compound & symmetry & theory & maximum principal index of refraction at λ = 450 nm \\
\hline
barium yttrium indium oxide BaYInO$_4$ & Pca2$_1$ & r²SCAN with the gap of HSE06, with independent particles & 2.04 \\